Crystal  Symmetry  Functional  Result
rhombohedral Ba3O9OsRu2  R-3m, #166  DFT (r2SCAN)  field gradient Vzz (Ru) 1.68 ×10²¹ V/m²; field gradient's asymmetry (Ru) 0.00; quadrupole coupling size (Ru) 18.7 MHz; highest NQR line (Ru) 5.62 MHz
orthorhombic In9Pd4Tb11  Cmmm, #65  DFT (r2SCAN)  field gradient Vzz (Pd) 12.8 ×10²¹ V/m²; field gradient's asymmetry (Pd) 0.51; quadrupole coupling size (Pd) 204 MHz; highest NQR line (Pd) 58.4 MHz
tetragonal ordered Sr0.25Ca0.75Zn  P4/mmm, #123  DFT (r2SCAN)  field gradient Vzz (Sr) 0.56 ×10²¹ V/m²; field gradient's asymmetry (Sr) 0.00; quadrupole coupling size (Sr) 4.13 MHz; highest NQR line (Sr) 0.688 MHz; field gradient Vzz (Zn) 0.71 ×10²¹ V/m²; field gradient's asymmetry (Zn) 0.64
rhombohedral Ba3KO6Ta  R-3c, #167  DFT (r2SCAN)  field gradient Vzz (O) -1.00 ×10²¹ V/m²; field gradient's asymmetry (O) 0.70; quadrupole coupling size (O) 0.618 MHz; highest NQR line (O) 0.172 MHz